Simulation summary

MnMg2BaH8 (No. 131)
functional: HSE06
largest sphere-integrated Mn moment magnitude: 0.78 μB

Ga4Au4Ca3 (No. 71)
functional: r2SCAN
V/N: 21 Å³/atom